First-principles data

Crystal & Space group & Functional & Result \\
\hline
Sr3Ag2As4 & C2/m & r2SCAN+rVV10 & average net Bader charge per Sr atom 1.44 e; average net Bader charge per Ag atom -0.26 e; average net Bader charge per As atom -0.95 e \\
Pd2ZnAl2 & P4/mbm & r²SCAN & average net Bader charge per Pd atom -1.94 e; average net Bader charge per Zn atom 0.28 e; average net Bader charge per Al atom 1.80 e \\
SbNSe & P21/c & r2SCAN+rVV10 & average net Bader charge per Sb atom 0.65 e; average net Bader charge per N atom -0.01 e; average net Bader charge per Se atom -0.64 e \\
Al3Si & Pm-3m & r²SCAN & average net Bader charge per Al atom 0.56 e; average net Bader charge per Si atom -1.68 e \\